{"compound": "CsRb2ZnF6", "space_group": "P21/c", "method": "r2SCAN meta-GGA", "unit-cell volume [Å³]": 389.2, "number of atoms in the cell": 20, "volume per atom [Å³]": 19.46}
{"compound": "ScBeB4", "space_group": "Cmmm", "method": "r2SCAN meta-GGA", "unit-cell volume [Å³]": 203.5, "number of formula units Z": 4, "volume per atom [Å³]": 8.480}